Simulation summary

DFT (PBEsol) run on NiPd6InTe [I4/mmm] finished: unit-cell volume (Z = 4) = 564.8 Å³
DFT (PBEsol) run on IrPt2 [I4/mmm] finished: unit-cell volume = 88.31 Å³, number of formula units Z = 2
r2SCAN meta-GGA run on Li2Pd2Sn [R-3m] finished: unit-cell volume (hexagonal axes, Z = 6) = 468.3 Å³, volume per atom = 15.61 Å³
MACE-MPA-0 (machine-learned potential) run on Co3CuNi4 [Cm] finished: unit-cell volume (16 atoms) = 177.0 Å³, volume per atom = 11.06 Å³